Calculated properties

[r2SCAN+rVV10] monoclinic Bi2Cu in C2/m: unscreened plasma energy of free electrons = 5.54 eV, least unscreened plasma energy over polarisations = 4.67 eV, lowest plasmon = 14.43 eV, plasmonic quality −ε1/ε2 at 633 nm = 0.40, sunlight absorbed by an opaque piece = 29 %, daylight through a 10 nm film = 13 %